At the r2SCAN+U level, KUWO6 [Imma, No. 74] shows an average QTAIM atomic volume of K of 25.7 Å^3, an average QTAIM atomic volume of U of 15.5 Å^3, an average QTAIM atomic volume of W of 8.5 Å^3 and an average QTAIM atomic volume of O of 16.9 Å^3.

According to r2SCAN+rVV10, SrAg2Se2 [P-3m1, No. 164] has a mean Bader charge on silver atoms of 0.28 e, a mean Bader charge on strontium atoms of 1.49 e and a mean Bader charge on selenium atoms of -1.02 e.

According to r2SCAN, Sr2Mg15Ag2 [R-3m] has an optical reflectivity R at 450 nm of 78 %, an optical reflectivity R at 550 nm of 78 %, an optical reflectivity R at 633 nm of 78 % and an optical reflectivity R at 650 nm of 78 %.

According to r2SCAN with HSE06 band edges, F on O's site in CoBO3 [R-3c] has an unpaired-electron count n_unp at a net charge of +1 of 0.00 and an unpaired-electron count n_unp at a net charge of 0 of 3.

According to r2SCAN, Y3Ni4In2 [C2/m, No. 12] has a DOS at the Fermi level of 0.66 per eV per atom.

According to r2SCAN, the (100) surface plane of Y4PdGa12 [Im-3m, No. 229] (terminated by half a layer of Ga over Y4Ga2 and, on the other side, terminated by half a layer of Ga over PdGa8) has an average surface energy of the two slab faces of 1.24 J m-2 and an isotropic part of the mean tensile surface stress of 1.3 N/m.

According to r2SCAN+U, NbMoO4 [Cmmm, No. 65] has a percent change in lattice parameter a per 1% change in volume of 0.32, a relative change in lattice constant b (%) for a volume expansion of 1% of 0.46 and a Δc/c0 in percent at a ΔV/V0 of 1% of 0.22.

According to r2SCAN, Sc3RhGa5 [P-62m, No. 189] has a principal component of the electric field gradient at the scandium site of 1.55 ×10²¹ V/m², an electric field gradient asymmetry η at the scandium nucleus of 0.79, a magnitude of the Sc quadrupole coupling constant of 8.23 MHz, a highest ν_NQR(Sc) of 1.65 MHz, a principal component of the electric field gradient at the rhodium site of -0.64 ×10²¹ V/m² and an electric field gradient asymmetry η at the rhodium nucleus of 0.00.